Calculated properties

LaNb<sub>7</sub>O<sub>19</sub> (P321, no. 150) was studied in r2SCANh, where its unit cell volume equals 675.5 Å³ and its number of atoms in the cell equals 54. Within HSE06, Cd2ZnTe3 (C2) is found to have a cell volume V (24 atoms) of 794.5 Å³ and a volume per atom of 33.11 Å³. LuZn2Ga (Cmcm) was studied in r²SCAN, where its cell volume equals 278.6 Å³ and its number of atoms in the cell equals 16. Within PBEsol, Ge3C (Cm) is found to have a cell volume of 408.6 Å³, a number of atoms in the cell of 24 and a volume per atom of 17.03 Å³. Within HSE06, Ti<sub>4</sub>Al<sub>3</sub> (P6/mmm, no. 191) is found to have a unit cell volume (Z = 1) of 112.5 Å³. HgBr2 (Pnma) was studied in r2SCAN+rVV10, where its unit cell volume equals 375.2 Å³ and its number of formula units Z equals 4. Sc<sub>2</sub>ZrGa<sub>2</sub> (P4/mbm, no. 127) was studied in r²SCAN, where its volume of the unit cell (10 atoms) equals 202.2 Å³. Within PBEsol, Hf<sub>2</sub>V<sub>2</sub>SiGe (I4mm, no. 107) is found to have a conventional cell volume of 191.2 Å³, a number of formula units Z of 2 and a volume per atom of 15.93 Å³.